{"compound": "PdFe", "space_group": "R-3m", "method": "PET-OMat-S (machine-learned potential)", "unit cell volume (hexagonal axes) [Å³]": 83.29, "number of formula units Z": 3}
{"compound": "W2N", "space_group": "P-31m", "method": "PET-OMat-S (machine-learned potential)", "volume of the unit cell (9 atoms) [Å³]": 112.1}
{"compound": "Pt2Sn2TiSe10", "space_group": "C2/m", "method": "r2SCAN+D3(BJ)", "cell volume (Z = 2) [Å³]": 714.4}
{"compound": "Ga3InZn4Mg2O12", "space_group": "Pm", "method": "MACE-MPA-0+D3(BJ) (machine-learned potential)", "volume of the conventional unit cell [Å³]": 259.3, "number of formula units Z": 1}
{"compound": "fcc Cu", "method": "r²SCAN", "volume of the unit cell (4 atoms) [Å³]": 45.95}
{"compound": "Cu3Ru2", "space_group": "I4/mmm", "method": "HSE06", "cell volume V [Å³]": 125.7, "number of formula units Z": 2, "volume per atom [Å³]": 12.57}
{"compound": "Cu3DyB2", "space_group": "P6/mmm", "method": "r²SCAN", "volume of the conventional unit cell (6 atoms) [Å³]": 71.65}
{"compound": "ZnAuPdSc", "space_group": "F-43m", "method": "r²SCAN", "unit cell volume [Å³]": 264.6, "number of formula units Z": 4}
{"compound": "InCuS2", "space_group": "Cm", "method": "HSE06", "volume of the unit cell (16 atoms) [Å³]": 345.8}
{"compound": "hexagonal NbB2", "method": "rVV10", "conventional cell volume [Å³]": 28.14, "number of formula units Z": 1}
{"compound": "CuPbSeF", "space_group": "P4/nmm", "method": "PET-MAD-S 1.6 (machine-learned potential)", "cell volume [Å³]": 147.8, "number of atoms in the cell": 8}
{"compound": "scheelite-type PbWO4", "space_group": "I41/a", "method": "vdW-DF2", "unit cell volume [Å³]": 393.8, "number of atoms in the cell": 24}
{"compound": "Cr3B4", "space_group": "Immm", "method": "r²SCAN", "conventional cell volume [Å³]": 114.8, "number of atoms in the cell": 14, "volume per atom [Å³]": 8.200}
{"compound": "GaYCl4", "space_group": "C2/m", "method": "r2SCAN+rVV10", "unit-cell volume (Z = 2) [Å³]": 343.7}
{"compound": "FeNiP", "space_group": "P-62m", "method": "GGA-PBE", "cell volume V (9 atoms) [Å³]": 98.72}
{"compound": "NbIr2", "space_group": "P6/mmm", "method": "r²SCAN", "cell volume (3 atoms) [Å³]": 46.64}
{"compound": "WC-type VN", "space_group": "P-6m2", "method": "PET-OMAD-S (machine-learned potential)", "unit cell volume [Å³]": 16.66, "number of atoms in the cell": 2}
{"compound": "Sn3Tl4O12", "space_group": "P-1", "method": "r²SCAN", "unit cell volume (38 atoms) [Å³]": 495.9}
{"compound": "Cd3ZnSe4", "space_group": "P-43m", "method": "r2SCAN+rVV10", "unit cell volume [Å³]": 214.2, "number of formula units Z": 1, "volume per atom [Å³]": 26.78}
{"compound": "Sn2PtSe6", "space_group": "P-3m1", "method": "rev-vdW-DF2", "conventional cell volume [Å³]": 224.0, "number of atoms in the cell": 9, "volume per atom [Å³]": 24.89}
{"compound": "NpPa3K4N8", "space_group": "R-3m", "method": "r²SCAN", "cell volume (hexagonal axes, 48 atoms) [Å³]": 850.6}
{"compound": "Cs6BiSbTe6", "space_group": "R3m", "method": "GGA-PBEsol", "unit cell volume (hexagonal axes) [Å³]": 1924, "number of formula units Z": 3}
{"compound": "Cs2SeI6", "space_group": "Fm-3m", "method": "GGA-PBEsol", "conventional cell volume [Å³]": 1467, "number of atoms in the cell": 36}
{"compound": "InLaZn2Si", "space_group": "I4mm", "method": "GGA-PBEsol", "cell volume V [Å³]": 201.4, "number of atoms in the cell": 10, "volume per atom [Å³]": 20.14}
{"compound": "Mg4BeB7", "space_group": "P-6m2", "method": "r²SCAN", "cell volume V [Å³]": 120.0, "number of atoms in the cell": 12}
{"compound": "cubic ZrO2", "space_group": "Fm-3m", "method": "PBE0", "unit cell volume (Z = 4) [Å³]": 130.3, "volume per atom [Å³]": 10.86}
{"compound": "RhIrW2", "space_group": "P4/mmm", "method": "HSE06", "unit cell volume (4 atoms) [Å³]": 58.34, "volume per atom [Å³]": 14.59}
{"compound": "TiSb2", "space_group": "I4/mcm", "method": "r2SCAN+rVV10", "unit cell volume (12 atoms) [Å³]": 257.0}
{"compound": "ScInN2", "space_group": "P3m1", "method": "GGA-PBEsol", "volume of the conventional unit cell [Å³]": 173.9, "number of formula units Z": 3}
{"compound": "PrB12", "space_group": "Fm-3m", "method": "GGA-PBE", "cell volume (Z = 4) [Å³]": 438.4}
{"compound": "Pu2NaRb3Se6", "space_group": "C2/m", "method": "r2SCAN+rVV10", "unit cell volume (24 atoms) [Å³]": 741.6}
{"compound": "MnMoZr", "space_group": "Imma", "method": "r²SCAN", "volume of the unit cell (12 atoms) [Å³]": 203.3, "volume per atom [Å³]": 16.94}